Simulation summary

Compound	Space group	Functional	Remark	Result
Ca3Te2Se	Immm	r2SCAN+rVV10 shifted to the HSE06 gap	-	calculated E_onset − E_g 0.94 eV; E_onset (direct absorption, α = 10/μm) 3.59 eV; direct absorption coefficient at 589 nm 0.00 per μm; ideal solar cell efficiency for a 0.5 μm thick absorber with direct absorption only 1.8 %
Cu2MnSnTe2Se2	C2, monoclinic	r2SCAN+rVV10 shifted to the HSE06 gap	-	calculated E_onset − E_g 0.03 eV; E_onset (direct absorption, α = 10/μm) 1.46 eV; direct absorption coefficient at 589 nm 20 per μm; ideal solar cell efficiency for a 0.5 μm thick absorber with direct absorption only 25.4 %
K2Li2UTe4	C2/m	r2SCAN+rVV10 shifted to the HSE06 gap	-	calculated E_onset − E_g 0.19 eV; E_onset (direct absorption, α = 10/μm) 2.73 eV; direct absorption coefficient at 589 nm 1.2 per μm; ideal solar cell efficiency for a 0.5 μm thick absorber with direct absorption only 16.6 %
ZnInAlSe4	I-4	r2SCAN+rVV10 shifted to the HSE06 gap	-	calculated E_onset − E_g 0.06 eV; E_onset (direct absorption, α = 10/μm) 3.39 eV; direct absorption coefficient at 589 nm 0.00 per μm; ideal solar cell efficiency for a 0.5 μm thick absorber with direct absorption only 13.6 %
ordered TiI1.5Br1.5	Pm, monoclinic	r2SCAN+U+rVV10 shifted to the HSE06 gap	-	calculated E_onset − E_g 0.06 eV; E_onset (direct absorption, α = 10/μm) 2.93 eV; direct absorption coefficient at 589 nm 0.00 per μm; ideal solar cell efficiency for a 0.5 μm thick absorber with direct absorption only 14.2 %
C10H10N4NiS4	C2/c, monoclinic	r2SCAN+rVV10 shifted to the HSE06 gap	-	calculated E_onset − E_g 0.01 eV; E_onset (direct absorption, α = 10/μm) 1.79 eV; ideal solar cell efficiency for a 0.5 μm thick absorber with direct absorption only 21.1 %
RbAgPaTe3	P2_1/m, monoclinic	r2SCAN+rVV10 shifted to the HSE06 gap	-	calculated E_onset − E_g 0.08 eV; E_onset (direct absorption, α = 10/μm) 2.88 eV; direct absorption coefficient at 589 nm 1.4 per μm; ideal solar cell efficiency for a 0.5 μm thick absorber with direct absorption only 24.5 %
AgAlSe2	P3m1	r2SCAN shifted to the HSE06 gap	-	calculated E_onset − E_g 0.19 eV; E_onset (direct absorption, α = 10/μm) 2.90 eV; direct absorption coefficient at 589 nm 1.4 per μm; ideal solar cell efficiency for a 0.5 μm thick absorber with direct absorption only 18.7 %
CsK2MoS4	Fmm2, orthorhombic	r2SCAN+rVV10 shifted to the HSE06 gap	-	calculated E_onset − E_g 0.18 eV; E_onset (direct absorption, α = 10/μm) 1.17 eV; direct absorption coefficient at 589 nm 5.3 per μm; ideal solar cell efficiency for a 0.5 μm thick absorber with direct absorption only 18.8 %
Tl2MgSnSe4	I-42m, tetragonal	r2SCAN+rVV10 shifted to the HSE06 gap	-	calculated E_onset − E_g 1.15 eV; E_onset (direct absorption, α = 10/μm) 2.62 eV; direct absorption coefficient at 589 nm 0.63 per μm; ideal solar cell efficiency for a 0.5 μm thick absorber with direct absorption only 9.1 %
Na4CePu3S8	R-3m, rhombohedral	r2SCAN shifted to the HSE06 gap	-	calculated E_onset − E_g 0.02 eV; E_onset (direct absorption, α = 10/μm) 3.06 eV; direct absorption coefficient at 589 nm 0.00 per μm; ideal solar cell efficiency for a 0.5 μm thick absorber with direct absorption only 12.7 %
Cs2VCl6	I4/mmm	r2SCAN+U+rVV10 shifted to the HSE06 gap	-	calculated E_onset − E_g 0.29 eV; E_onset (direct absorption, α = 10/μm) 3.28 eV; direct absorption coefficient at 589 nm 0.00 per μm; ideal solar cell efficiency for a 0.5 μm thick absorber with direct absorption only 5.8 %
YCuMgTe3	P2_1/m, monoclinic	r2SCAN+rVV10 shifted to the HSE06 gap	-	calculated E_onset − E_g 0.13 eV; E_onset (direct absorption, α = 10/μm) 2.44 eV; direct absorption coefficient at 589 nm 8.5 per μm; ideal solar cell efficiency for a 0.5 μm thick absorber with direct absorption only 26.3 %
CsPmCdTe3	Cmcm, orthorhombic	r2SCAN+rVV10 shifted to the HSE06 gap	4f levels left out	calculated E_onset − E_g 0.14 eV; E_onset (direct absorption, α = 10/μm) 2.77 eV; direct absorption coefficient at 589 nm 0.00 per μm; ideal solar cell efficiency for a 0.5 μm thick absorber with direct absorption only 15.4 %
BiNpBr6	C2/m, monoclinic	r2SCAN+rVV10 shifted to the HSE06 gap	-	calculated E_onset − E_g 0.03 eV; E_onset (direct absorption, α = 10/μm) 2.71 eV; direct absorption coefficient at 589 nm 0.00 per μm; ideal solar cell efficiency for a 0.5 μm thick absorber with direct absorption only 8.8 %
CsAgZrS3	P2_1/m, monoclinic	r2SCAN+rVV10 shifted to the HSE06 gap	-	calculated E_onset − E_g 0.69 eV; E_onset (direct absorption, α = 10/μm) 2.99 eV; direct absorption coefficient at 589 nm 0.61 per μm; ideal solar cell efficiency for a 0.5 μm thick absorber with direct absorption only 14.6 %
Cs3Pb2I2Br5	I4/mmm	r2SCAN+rVV10 shifted to the HSE06 gap	-	calculated E_onset − E_g 0.01 eV; E_onset (direct absorption, α = 10/μm) 3.21 eV; direct absorption coefficient at 589 nm 0.00 per μm; ideal solar cell efficiency for a 0.5 μm thick absorber with direct absorption only 11.8 %
AlCrTaO6	P4_2nm, tetragonal	r2SCAN+U shifted to the HSE06 gap	-	calculated E_onset − E_g 0.02 eV; E_onset (direct absorption, α = 10/μm) 2.17 eV; direct absorption coefficient at 589 nm 7.4 per μm; ideal solar cell efficiency for a 0.5 μm thick absorber with direct absorption only 28.1 %
TlInVBr6	P-31c	r2SCAN+U+rVV10 shifted to the HSE06 gap	-	calculated E_onset − E_g 0.12 eV; E_onset (direct absorption, α = 10/μm) 2.83 eV; direct absorption coefficient at 589 nm 0.00 per μm; ideal solar cell efficiency for a 0.5 μm thick absorber with direct absorption only 7.2 %
Na4Tl3InO8	R-3m, rhombohedral	r2SCAN shifted to the HSE06 gap	-	calculated E_onset − E_g 0.70 eV; E_onset (direct absorption, α = 10/μm) 3.32 eV; direct absorption coefficient at 589 nm 0.00 per μm; ideal solar cell efficiency for a 0.5 μm thick absorber with direct absorption only 7.8 %
Li7Ca2CuN4	Imm2, orthorhombic	r2SCAN shifted to the HSE06 gap	-	calculated E_onset − E_g 0.25 eV; E_onset (direct absorption, α = 10/μm) 2.76 eV; direct absorption coefficient at 589 nm 5.9 per μm; ideal solar cell efficiency for a 0.5 μm thick absorber with direct absorption only 24.5 %
Tl2MoI4Cl2	P-1, triclinic	r2SCAN+U+rVV10 shifted to the HSE06 gap	-	calculated E_onset − E_g 0.05 eV; E_onset (direct absorption, α = 10/μm) 0.88 eV; ideal solar cell efficiency for a 0.5 μm thick absorber with direct absorption only 18.7 %
Ag2Bi2NpS6	C2/m, monoclinic	r2SCAN+rVV10 shifted to the HSE06 gap	-	calculated E_onset − E_g 0.31 eV; E_onset (direct absorption, α = 10/μm) 2.40 eV; direct absorption coefficient at 589 nm 3.4 per μm; ideal solar cell efficiency for a 0.5 μm thick absorber with direct absorption only 21.7 %
BiSbTeSe2	R3m, rhombohedral	r2SCAN+rVV10 shifted to the HSE06 gap	-	calculated E_onset − E_g 0.19 eV; E_onset (direct absorption, α = 10/μm) 1.37 eV; direct absorption coefficient at 589 nm 58 per μm; ideal solar cell efficiency for a 0.5 μm thick absorber with direct absorption only 21.6 %